First-principles data

SiO2 in R-3c by r2SCAN meta-GGA => mass per unit volume 3.17 g/cm^3, energy relative to competing phases 113 meV/atom, cohesive energy of the solid 6.36 eV/atom; vs experimental value: SiO2 (phase not stated): density 2.65 g/cm³ (crystalline), cohesive energy 6.41 eV per atom
Mg2InTaO6 in R3, #146 by r2SCAN meta-GGA => mass per unit volume 6.53 g/cm^3, energy relative to competing phases 21 meV/atom, cohesive energy of the solid 5.85 eV/atom
Mn3FeB2C2 in Pm, #6 by r2SCAN meta-GGA => mass per unit volume 6.421 g/cm^3, average nearest-neighbour interatomic distance 1.915 angstrom, cell parameter a 4.181 angstrom, b lattice parameter 2.803 angstrom, lattice parameter c 5.877 angstrom, ∠(a, c) of the conventional cell 90.19 deg
Y5InAs4 in Cmcm, #63 by r2SCAN meta-GGA => mass per unit volume 5.61 g/cm^3, energy relative to competing phases 20 meV/atom, cohesive energy of the solid 5.01 eV/atom, DOS at EF 0.23 per eV per atom
CoAlB4 in Cmmm by r2SCAN meta-GGA => mass per unit volume 4.39 g/cm^3, energy relative to competing phases 217 meV/atom, cohesive energy of the solid 5.48 eV/atom, DOS at EF 0.26 per eV per atom
SrLaScO4 in I4mm, #107 by r2SCAN meta-GGA => mass per unit volume 5.45 g/cm^3
HfSn2 in P4/mmm, #123 by r2SCAN meta-GGA => mass per unit volume 9.60 g/cm^3, cohesive energy of the solid 4.50 eV/atom, DOS at EF 0.224 per eV per atom
amorphous Al43Si21Hf18Ta18 oxide by r2SCAN+rVV10 (remark: a learned potential made the glass) => dens. 5.23 g/cm^3
FeNi2Bi in Pmna, #53 by r2SCAN+rVV10 => mass per unit volume 9.17 g/cm^3, energy relative to competing phases 37 meV/atom, cohesive energy of the solid 4.38 eV/atom, DOS at EF 0.43 per eV per atom
Ti4MnIn3 in P4/mmm, #123 by r2SCAN meta-GGA => mass per unit volume 6.97 g/cm^3
Y2Ti2SiO9 in C2/m, #12 by r2SCAN meta-GGA => mass per unit volume 4.59 g/cm^3
GaSiSn2Bi2 in Pm, #6 by DFT (PBEsol) => mass per unit volume 8.514 g/cm^3, average nearest-neighbour interatomic distance 2.994 angstrom, mean interatomic distance between gallium and its 12 nearest neighbouring atoms 3.196 angstrom, mean interatomic distance between silicon and its 12 nearest neighbouring atoms 3.196 angstrom
IrB in Pnma by r2SCAN meta-GGA => mass per unit volume 15.39 g/cm^3, energy relative to competing phases 8 meV/atom, cohesive energy of the solid 6.88 eV/atom, DOS at EF 0.25 per eV per atom
YRuAl in P-62m, #189 by DFT (PBEsol) => mass per unit volume 6.520 g/cm^3, average nearest-neighbour interatomic distance 2.709 angstrom, ⟨d⟩ from the Ru site to its 9 NNs 2.778 angstrom
La2As4O8BrCl in I4/mmm, #139 by r2SCAN meta-GGA => mass per unit volume 5.559 g/cm^3, average nearest-neighbour interatomic distance 2.256 angstrom, cell parameter a 5.251 angstrom, lattice parameter c 17.78 angstrom, ⟨d⟩ from the As site to its 4 NNs 2.053 angstrom
Be2SiO4 in Pmn21 by r2SCAN meta-GGA => mass per unit volume 2.98 g/cm^3, energy relative to competing phases 76 meV/atom, cohesive energy of the solid 6.29 eV/atom; vs experimental value: Be2SiO4 (phenacite, R-3): density 2.96 g/cm³ (from X-ray cell)
Sm5Ru2 in C2/c, #15 by r2SCAN meta-GGA => mass per unit volume 8.30 g/cm^3, DOS at EF 0.80 per eV per atom
NbFe2Co8 in C2/m, #12 by DFT (PBEsol) => mass per unit volume 9.270 g/cm^3, average nearest-neighbour interatomic distance 2.416 angstrom, cell parameter a 12.73 angstrom, b lattice parameter 3.516 angstrom, lattice parameter c 5.624 angstrom, ∠(a, c) of the conventional cell 105.8 deg
In4GeSb2Te in I-42m, #121 by r2SCAN meta-GGA => mass per unit volume 5.51 g/cm^3, cohesive energy of the solid 2.85 eV/atom
RbSrI3 in Cmcm, #63 by r2SCAN meta-GGA => mass per unit volume 3.99 g/cm^3, energy relative to competing phases -7 meV/atom, cohesive energy of the solid 3.15 eV/atom
ReCoB in Pnma, #62 by r2SCAN meta-GGA => mass per unit volume 14.50 g/cm^3, cohesive energy of the solid 6.30 eV/atom, DOS at EF 0.62 per eV per atom
HfTiS4 in Imma by r2SCAN meta-GGA => mass per unit volume 4.596 g/cm^3, average nearest-neighbour interatomic distance 2.460 angstrom, cell parameter a 6.998 angstrom, b lattice parameter 7.272 angstrom, lattice parameter c 10.07 angstrom, mean interatomic distance between titanium and its 6 nearest neighbouring atoms 2.446 angstrom
Ca3Fe2Zr2SiO12 in I4_1/acd, #142 by r2SCAN meta-GGA => mass per unit volume 4.20 g/cm^3, energy relative to competing phases -11 meV/atom, cohesive energy of the solid 6.34 eV/atom
melt-quenched amorphous Si-Mg-O-N (cation ratio Si:Mg = 53:47, N/(N+O) = 0.48) by r2SCAN+rVV10 (remark: a learned potential made the glass) => mass density ρm 2.894 g/cm^3, modulus of elasticity 152.958 GPa, average cation coordination 4.295, average bond length d_avg 1.887 angstrom, per-atom formation energy -2.061 eV/atom